Computed values

HSE06 gives tetragonal SScZr (space group P4/nmm) a density of states within about 0.4 eV of the Fermi energy of 0.588 states/eV per atom. LDA predicts that substitutional Pd on the Ag site (Pd_Ag) (next to 9 Ag and 3 Al) in trigonal Ag2Al2Cu3 (space group P3m1) (x_Pd = 25%) has a density of states within about 0.4 eV of the Fermi energy of 0.270 states/eV per atom. MGGAC gives orthorhombic Co2FeGe2Mn (space group Pmc21) a density of states within about 0.4 eV of the Fermi energy of 0.513 states/eV per atom, a spin polarization near the Fermi level of -30.76 % and a maximum local spin moment of 3.498 Bohr magnetons. TM gives tetragonal Co3FePt4 (space group I4/mmm) a density of states within about 0.4 eV of the Fermi energy of 0.840 states/eV per atom, a spin polarization near the Fermi level of -50.83 % and a maximum local spin moment of 3.072 Bohr magnetons. MS0 gives monoclinic AlNi6Tl3Y2 (space group C2/m) (+3% isotropic strain within the (100) plane) a density of states within about 0.4 eV of the Fermi energy of 0.816 states/eV per atom. optB86b-vdW predicts that Ti6PdSn (space group R-3) has a density of states within about 0.4 eV of the Fermi energy of 1.272 states/eV per atom. HISS gives a neutral Pd vacancy defect (Vac_Pd) (site 1 of 4) in tetragonal CuIn2Pd9 (space group P4/mmm) (simulation box of 24 atoms) a density of states within about 0.4 eV of the Fermi energy of 0.429 states/eV per atom. LDA predicts that substitutional Sb on the Ge site (Sb_Ge) (site 4 of 4) in monoclinic Fe2Ge7Y3 (space group P2/m) (1 in every 14 substituted) (remark: doubtful: the average over energy may be far from the value at the Fermi level itself, and can even change the other way) has a density of states within about 0.4 eV of the Fermi energy of 0.578 states/eV per atom.